Computed values

According to r2SCAN+rVV10, Ge5Te6Cl8 (space group P-3) has a least plasma energy over polarisations of 0.01 eV, a ratio of the second-greatest to the greatest of the three principal plasma energies of 1, a share of sunlight that a flat surface absorbs of 65 %, a transmittance of daylight through a film 200 nm thick of 1 %, a plasmonic quality −ε1/ε2 at 555 nm of 0.00 and a reflectance at 555 nm of 27 %.